formula  symmetry  system  functional  result  experiment
CoNi<sub>2</sub>Se<sub>4</sub>  #12  (010) biaxial strain, ε = -0.5%  PBEsol+DMFT  electronic heat capacity coefficient γ 13.447 mJ/(mol K²)  -
layered lithium chromium oxide (LiCrO2)  #166  -  harmonic phonons (r²SCAN+U, with PBEsol+U's Born charges)  most imaginary phonon (negative, or 0 if there is none) by r2SCAN+U 0 cm⁻¹; top of the phonon spectrum by r2SCAN+U 690 cm⁻¹; mean phonon frequency by r2SCAN+U 401 cm⁻¹; ratio of the lowest phonon gap's upper edge to its lower (1 if there is no gap) by r2SCAN+U 1; zero-point energy by r2SCAN+U 74.6 meV per atom; vibrational entropy at 298 K by r2SCAN+U 56.4 J/(mol K)  -
Hf<sub>2</sub>O<sub>8</sub>SiSn  #65  -  DFT (PBEsol)  lowest optical phonon at the zone centre (negative if imaginary) 77.40 cm⁻¹; mean electronic relative permittivity 4.482; mean linear thermal expansion coefficient at 300 K 3.419 10⁻⁶/K; mean Grüneisen parameter at 300 K 0.855; heat capacity at constant pressure at 300 K 220.0 J/(mol K); entropy at 298.15 K 205.1 J/(mol K)  -
PdSiZr  #62  under 4 GPa  PBEsol+DMFT  electronic heat capacity coefficient γ 0.507 mJ/(mol K²)  -
Cu<sub>5</sub>Ni  #12  -  r2SCAN meta-GGA  energy above hull 17 meV/atom; cohesive energy 4.00 eV/atom; states at Fermi level 0.40 per eV per atom; unenhanced Sommerfeld coefficient 5.64 mJ/(mol K²); density 9.28 g/cm³  -
Y4InSnN  Cmcm  -  r2SCAN meta-GGA  energy above hull 42 meV/atom; cohesive energy 4.91 eV/atom; states at Fermi level 0.10 per eV per atom; unenhanced Sommerfeld coefficient 1.75 mJ/(mol K²); density 5.65 g/cm³; formation energy with spin-orbit coupling -1.070 eV/atom  -
AgBi<sub>2</sub>IrO<sub>6</sub>  #146  -  r2SCAN meta-GGA  energy above hull 74 meV/atom; cohesive energy 4.07 eV/atom; states at Fermi level 0.15 per eV per atom; unenhanced Sommerfeld coefficient 3.4 mJ/(mol K²); density 9.50 g/cm³; formation energy with spin-orbit coupling -0.833 eV/atom  -
AgCu<sub>2</sub>InPd<sub>2</sub>  #187  -  PBEsol+DMFT  electronic heat capacity coefficient γ 4.722 mJ/(mol K²)  -
Se<sub>8</sub>Ta<sub>3</sub>W  #8  -  r²SCAN+rVV10  cohesive energy 5.44 eV/atom; states at Fermi level 0.16 per eV per atom; unenhanced Sommerfeld coefficient 4.7 mJ/(mol K²); density 8.63 g/cm³; formation energy with spin-orbit coupling -0.851 eV/atom  W0.25Ta0.75Se2 (alloy, CdCl2 type, R-3m): density = 8.79 g/cm³ (powder, X-ray density)
AlIn<sub>4</sub>La<sub>5</sub>  #123  -  r2SCAN meta-GGA  energy above hull 34 meV/atom; cohesive energy 3.87 eV/atom; states at Fermi level 0.40 per eV per atom; unenhanced Sommerfeld coefficient 9.4 mJ/(mol K²); density 6.47 g/cm³  -
AsKNiO<sub>4</sub>  #148  -  r²SCAN+U  vibrational entropy (50 K) 9.1 J/(mol K); vibrational entropy (100 K) 37.8 J/(mol K); vibrational entropy (200 K) 96.6 J/(mol K); vibrational entropy (298 K) 144.9 J/(mol K); vibrational entropy (600 K) 249.2 J/(mol K); vibrational entropy (1000 K) 333.2 J/(mol K)  -
Na<sub>2</sub>Sr<sub>2</sub>Zn  #139  -  r2SCAN meta-GGA  energy above hull 5 meV/atom; cohesive energy 1.52 eV/atom; states at Fermi level 0.44 per eV per atom; unenhanced Sommerfeld coefficient 5.25 mJ/(mol K²); density 2.54 g/cm³  -
C<sub>6</sub>H<sub>8</sub>CoO<sub>4</sub>  #15  -  r²SCAN+rVV10  isochoric heat capacity (50 K) 32 J/(mol K); isochoric heat capacity (100 K) 82 J/(mol K); isochoric heat capacity (200 K) 144 J/(mol K); isochoric heat capacity (298 K) 190 J/(mol K); isochoric heat capacity (600 K) 298 J/(mol K); isochoric heat capacity (1000 K) 372 J/(mol K)  -
Ba<sub>3</sub>O<sub>9</sub>Sc<sub>4</sub>  #148  -  r2SCAN meta-GGA  vibrational entropy (50 K) 30 J/(mol K); vibrational entropy (100 K) 102 J/(mol K); vibrational entropy (200 K) 250 J/(mol K); vibrational entropy (298 K) 370 J/(mol K); vibrational entropy (600 K) 619 J/(mol K); vibrational entropy (1000 K) 816 J/(mol K)  -
AsGa<sub>5</sub>P<sub>4</sub>  #44  -  PET-OMAD-S (machine-learned potential)  lowest optical phonon at the zone centre (negative if imaginary) 68.53 cm⁻¹; mean linear thermal expansion coefficient at 300 K 4.705 10⁻⁶/K; mean Grüneisen parameter at 300 K 0.593; heat capacity at constant pressure at 300 K 222.8 J/(mol K); entropy at 298.15 K 286.1 J/(mol K)  -
CrFeRh<sub>2</sub>  #139  -  r2SCAN meta-GGA  energy above hull 15 meV/atom; cohesive energy 4.94 eV/atom; states at Fermi level 0.65 per eV per atom; unenhanced Sommerfeld coefficient 6.12 mJ/(mol K²); density 9.83 g/cm³  -
Co<sub>2</sub>Ga<sub>2</sub>Ir<sub>2</sub>MnTi  #115  -  r2SCAN meta-GGA  energy above hull 0.0 meV/atom; cohesive energy 5.25 eV/atom; states at Fermi level 0.21 per eV per atom; unenhanced Sommerfeld coefficient 4.08 mJ/(mol K²); density 11.74 g/cm³; formation energy with spin-orbit coupling -0.576 eV/atom  -
AgIn<sub>3</sub>Sc<sub>4</sub>  #123  -  r2SCAN meta-GGA  energy above hull 19 meV/atom; cohesive energy 3.75 eV/atom; states at Fermi level 0.61 per eV per atom; unenhanced Sommerfeld coefficient 11.44 mJ/(mol K²); density 6.03 g/cm³  -
AuCa<sub>2</sub>Co<sub>3</sub>  #166  -  PBEsol+DMFT  electronic heat capacity coefficient γ 147.36 mJ/(mol K²)  -
Hf<sub>3</sub>MgN<sub>4</sub>  #221  -  r²SCAN, harmonic, at constant volume  harmonic heat capacity at 298 K by r2SCAN 153.6 J/(mol K)  -
GaInPSb  #17  -  PET-OMAD-S (machine-learned potential)  lowest optical phonon at the zone centre (negative if imaginary) 46.08 cm⁻¹; mean linear thermal expansion coefficient at 300 K 5.272 10⁻⁶/K; mean Grüneisen parameter at 300 K 0.611; heat capacity at constant pressure at 300 K 93.56 J/(mol K); entropy at 298.15 K 146.08 J/(mol K)  -
Al<sub>3</sub>Co<sub>2</sub>Zn  #123  (101) facet, 10.9-Å-thick slab  PBEsol+DMFT  electronic heat capacity coefficient γ 17.292 mJ/(mol K²)  -
YAu2Al4  Pnma  -  r2SCAN meta-GGA  energy above hull 14 meV/atom; cohesive energy 4.25 eV/atom; states at Fermi level 0.23 per eV per atom; unenhanced Sommerfeld coefficient 3.71 mJ/(mol K²); density 7.71 g/cm³; formation energy with spin-orbit coupling -0.668 eV/atom  -
AlGa<sub>4</sub>Y<sub>2</sub>Zn<sub>3</sub>  #115  -  r2SCAN meta-GGA  energy above hull 14 meV/atom; cohesive energy 3.26 eV/atom; states at Fermi level 0.26 per eV per atom; unenhanced Sommerfeld coefficient 6.1 mJ/(mol K²); density 6.23 g/cm³  -
BaF<sub>12</sub>K<sub>2</sub>Zn<sub>3</sub>  #166  -  r2SCAN meta-GGA  energy above hull 32 meV/atom; cohesive energy 3.74 eV/atom; states at Fermi level 0.20 per eV per atom; unenhanced Sommerfeld coefficient 8.6 mJ/(mol K²); density 3.91 g/cm³  -
Ca<sub>3</sub>LaP<sub>3</sub>  #198  -  r2SCAN meta-GGA  isochoric heat capacity (50 K) 41.3 J/(mol K); isochoric heat capacity (100 K) 103.6 J/(mol K); isochoric heat capacity (200 K) 149.8 J/(mol K); isochoric heat capacity (298 K) 162.4 J/(mol K); isochoric heat capacity (600 K) 171.5 J/(mol K); isochoric heat capacity (1000 K) 173.6 J/(mol K)  -
AlMnSi  #107  double counting: fixed, bands: r2scan, kelvin: 600  r²SCAN+DMFT at 600 K with a fixed double counting  magnetic ions' share of the states at the poorer edge of the gap by DMFT, taken as 0 if there is no gap or a wide band sets it 0.00 %; electronic heat capacity coefficient by DMFT 3.3 mJ/(mol K²)  -
LaN<sub>3</sub>Nb<sub>2</sub>  #71  -  r2SCAN meta-GGA  energy above hull 23 meV/atom; cohesive energy 6.60 eV/atom; states at Fermi level 0.39 per eV per atom; unenhanced Sommerfeld coefficient 5.58 mJ/(mol K²); density 7.71 g/cm³  -
AlNiPtRu  #216  -  PBEsol+DMFT  electronic heat capacity coefficient γ 16.332 mJ/(mol K²)  -
Fe<sub>3</sub>Sc<sub>2</sub>Si  #38  -  r2SCAN meta-GGA  energy above hull 85 meV/atom; cohesive energy 4.80 eV/atom; states at Fermi level 0.61 per eV per atom; unenhanced Sommerfeld coefficient 8.70 mJ/(mol K²); density 5.37 g/cm³  -
SrZnZr2N4  Cmcm  -  r2SCAN meta-GGA  isochoric heat capacity (50 K) 27.2 J/(mol K); isochoric heat capacity (100 K) 72.0 J/(mol K); isochoric heat capacity (200 K) 130.4 J/(mol K); isochoric heat capacity (298 K) 159.2 J/(mol K); isochoric heat capacity (600 K) 187.2 J/(mol K); isochoric heat capacity (1000 K) 195.2 J/(mol K)  -
CuLaMgP<sub>2</sub>  #156  -  r2SCAN meta-GGA  isochoric heat capacity (50 K) 32.5 J/(mol K); isochoric heat capacity (100 K) 70.5 J/(mol K); isochoric heat capacity (200 K) 103.5 J/(mol K); isochoric heat capacity (298 K) 114.0 J/(mol K); isochoric heat capacity (600 K) 122.0 J/(mol K); isochoric heat capacity (1000 K) 123.5 J/(mol K)  -